Computed values

When monoclinic ordered KNa0.5Li0.5ZnO2 [Cm, #8] is calculated with DFT (PBEsol), the static permittivity is 11.1.

We ran DFT (r2SCAN) on cubic K2CeTeO6 [Fm-3m, #225] and found that its shear modulus is 77.0 GPa, its Young's modulus is 195 GPa, its Poisson ratio is 0.27, its density is 5.08 g/cm³, its hydrostatic bulk modulus is 139 GPa and its universal anisotropy index is 0.47.

We ran DFT (r2SCAN) on hexagonal LaPt3Al2 [P6/mmm, #191] and found that its colour CIELAB (L*) is 78, its colour CIELAB (a*) is 2, its colour CIELAB (b*) is 2 and its colour CIELAB (C*) is 3.

We ran DFT (r2SCAN) on tetragonal Sc2TaRu5Si2 [P4/mbm, #127] and found that its field gradient Vzz (Sc) is -2.29 ×10²¹ V/m², its field gradient's asymmetry (Sc) is 0.59, its quadrupole coupling size (Sc) is 12.2 MHz, its highest NQR line (Sc) is 2.51 MHz, its field gradient Vzz (Ta) is -3.46 ×10²¹ V/m² and its field gradient's asymmetry (Ta) is 0.00.

We ran r2SCAN+rVV10 on the YSb(100)/Y6WO12(01-12) interface (remark: this method failed a lab check: work of separation) and found that its work of separation is 1.09 J/m².

We ran r2SCAN+SOC on conduction electrons in monoclinic Zr2TiNi2Pd2As4 [Pm, #6] (remark: The undoped crystal's own electrons and holes change the coefficient by 10 μV/K or more up to 10²¹ per cm³ at 300 K, up to 10²¹ at 600 K and up to 10²¹ at 900 K, and the second set's often at heavier doping and lower temperature too. Those values hang on the overlap, and on giving electrons and holes the same relaxation time. r2SCAN can close a real gap. HSE06 gives these bands no gap) and found that its Seebeck coefficient at 300 K (doping 1e+18 per cm³) is -1 μV/K, its Seebeck coefficient at 300 K (doping 1e+19 per cm³) is -2 μV/K, its Seebeck coefficient at 300 K (doping 1e+20 per cm³) is -11 μV/K and its Seebeck coefficient at 300 K (doping 1e+21 per cm³) is -59 μV/K.

When tetragonal Ag2MgSiS4 [I-4, #82] is calculated with DFT (r2SCAN), the percent change of axes for 1 percent of volume (a) is 0.32 and the percent change of axes for 1 percent of volume (c) is 0.37.

When a Cl substitutional on O in tetragonal GaO [P4_12_12, #92] (defect formation energy minimized over growth conditions) is calculated with r2SCAN with HSE06 band edges, the formation energy with Fermi level in mid gap is 1.26 eV.

When SbNO [I212121] is calculated with HSE06+BSE, the binding energy of the lowest direct exciton is 0.725 eV and the energy of the lowest bright exciton is 2.247 eV.

When Rb2Au2ZrTe4 [C222] is calculated with r2SCAN+rVV10, the mean Bader charge (Rb) is 0.80 e, the mean Bader charge (Au) is -0.41 e, the mean Bader charge (Zr) is 1.69 e and the mean Bader charge (Te) is -0.62 e.

When orthorhombic Y2Co2Sn [Cmmm, #65] is calculated with DFT (r2SCAN), the states at the Fermi level per eV per atom of its element (Y 4d) is 0.29, the states at the Fermi level per eV per atom of its element (Co 3d) is 0.23, the states at the Fermi level per eV per atom of its element (Sn 5s) is 0.015 and the states at the Fermi level per eV per atom of its element (Sn 5p) is 0.37.

We ran r2SCAN for the defects, against the other code's G0W0 band edges on cubic Mg6SiO8 [Fm-3m, #225] and found that its p-type doping limit above G0W0's valence-band top is 2.92 eV and its n-type doping limit below G0W0's conduction-band bottom is 1.93 eV.

We ran TM on tetragonal Cu3Sn2Sb [P4/mmm, #123] (remark: doubtful) and found that its refractive index at 589 nm is 1.823.

When conduction electrons in triclinic Sn(PF6)F [P1, #1] is calculated with HSE06+SOC, the Seebeck coefficient at 600 K (doping 1e+18 per cm³) is -661 μV/K, the Seebeck coefficient at 600 K (doping 1e+19 per cm³) is -463 μV/K, the Seebeck coefficient at 600 K (doping 1e+20 per cm³) is -270 μV/K and the Seebeck coefficient at 600 K (doping 1e+21 per cm³) is -108 μV/K.

We ran DFT (r2SCAN) on orthorhombic Pd3Te2 [Cmcm, #63] and found that its net moment is 0.00 μB per atom.

We ran DFT (r2SCAN) on trigonal Ir6O [P-3m1, #164] and found that its energy of formation is 0.17 eV per atom.